Simulation summary

At the r²SCAN level, monoclinic Ag$_{5}$ZnAl$_{6}$ [C2/m, #12] shows an intensity reflection coefficient at 450 nm of 72 %, an intensity reflection coefficient at 550 nm of 73 %, an intensity reflection coefficient at 633 nm of 77 % and an intensity reflection coefficient at 650 nm of 77 %. According to r²SCAN+rVV10 with HSE06 band edges, Amm2 BaTiO3(010) on Fd-3m Si(110), fit 3 has a VBM of the film relative to the substrate of -3.03 eV and a CBM of the film relative to the substrate of -0.631 eV. According to optPBE-vdW, tetragonal V$_{3}$Ge [P4/mmm, #123] has a calculated energy band gap of 0.00 eV. In experiments on V3Ge (A15, Pm-3n), the band gap is 0 eV (a metal, no gap). According to r²SCAN, tetragonal ScTiZn [P4/nmm, #129] has a theoretical density of 4.793 g cm⁻³, a ⟨d$_{NN}$⟩ of 2.790 Å, an a of 3.128 Å, a lattice parameter c of 11.20 Å and a mean Zn-site bond distance (CN = 13) of 2.951 Å. At the r²SCAN + SOC level, p-type transport in monoclinic Rb$_{2}$GeSe$_{3}$ [C2/m, #12] shows a Seebeck coefficient S at T = 300 K and doping concentration 1e+18 cm⁻³ of 634 μV K⁻¹, a Seebeck coefficient S at T = 300 K and doping concentration 1e+19 cm⁻³ of 437 μV K⁻¹, a Seebeck coefficient S at T = 300 K and doping concentration 1e+20 cm⁻³ of 251 μV K⁻¹ and a Seebeck coefficient S at T = 300 K and doping concentration 1e+21 cm⁻³ of 104 μV K⁻¹. At the HSEsol level, trigonal Y$_{8}$(CN$_{2}$)$_{3}$N$_{6}$ [P$\bar{3}$1m, #162] shows a theoretical density of 4.55 g cm⁻³ and an E$_{compound}$ − E$_{competing}$ phases of 84 meV per atom. At the r²SCAN+U level, orthorhombic La$_{4}$Co$_{3}$O$_{9}$ [Pnma, #62] shows an electron DOS effective mass of 1.7 m_0, an effective DOS N$_{c}$ (T = 300 K) of 5.6e+19 cm^-3, a ΔE to next CB (same spin) of 0.00 eV, an effective mass (holes) of 3.3 m_0, a hole DOS effective mass of 7.0 m_0 and a hole effective density of states (Nv) at 300 K of 4.6e+20 cm^-3. At the r²SCAN+rVV10 level, orthorhombic SrSn$_{2}$O$_{3}$ [Pcca, #54] shows a mean atomic volume of 22.4 Å3/atom. At the r²SCAN level, orthorhombic Tb$_{2}$Pt$_{7}$In$_{16}$ [Cmmm, #65] (remark: 4f levels left out) shows a calculated E$_{g}$^SOC of 0.00 eV. According to MACE-MPA-0 (machine-learned potential), monoclinic Lu$_{2}$TiNbO$_{7}$ [Cm, #8] has a mean atomic volume of 15.1 Å3/atom. At the r²SCAN level, Ti2AlSi2 [P4/mbm] shows a ρλ product along the least favorable axis of 20.0 ×10⁻¹⁶ Ω m² and a current spin polarization of 20 %. At the r²SCAN level, CaYO(BO3) [Pnma] shows a B/G of 2.04, a v$_{l}$ of 6.69 km/s, a transverse sound velocity of 3.64 km/s, a mean sound velocity v$_{m}$ of 4.06 km/s, a T$_{D}$ of 517 K and a glass limit of κ$_{lat}$ of 1.4 W/m·K.